Calculated properties

Formula	Symmetry	System	Method	Volume [Å³ per atom]
FeNaP	P4/nmm	at 3 GPa	r²SCAN	15.0
IrO₆PtRb	P312	-	r²SCAN	16.5